According to r²SCAN, the (11-24) surface of RaAl(BO3)F2 [P-62c] has a surface energy per unit area of 0.77 J/m^2.
According to r2SCAN+U, a FeAlF<sub>6</sub>(11-20) slab [R-3] (terminated by F over F, F and FeAl) has a surface energy per unit area of 0.91 J/m^2.